Computed values

Formula & Symmetry & Method & Result \\
\hline
In$_4$SbAs$_3$ & P-43m & CHGNet 0.3.0 (machine-learned potential) & unit cell volume 249.0 Å³; number of atoms in the cell 8 \\
CrNbC2 & P-6m2 & PBE & cell volume V (4 atoms) 39.96 Å³; volume per atom 9.989 Å³ \\
MoTiAl$_2$ & P4/mmm & HISS & conventional cell volume (4 atoms) 60.77 Å³; volume per atom 15.19 Å³ \\
CrFe$_2$Al & F-43m & MACE-MPA-0 (machine-learned potential) & unit cell volume 197.3 Å³; number of atoms in the cell 16 \\
LaAu$_4$In & F-43m & r²SCAN & cell volume V 509.7 Å³; number of formula units Z 4 \\
Y$_2$Ni$_3$Si$_5$ & Ibam & r²SCAN & volume of the conventional unit cell (Z = 4) 595.2 Å³; volume per atom 14.88 Å³ \\
B2 uranium antimonide & - & r2SCAN+rVV10 & unit cell volume (Z = 1) 52.22 Å³ \\
Cu$_4$ZrO$_4$ & P2$_1$/c & r²SCAN & unit cell volume 934.6 Å³; number of atoms in the cell 72 \\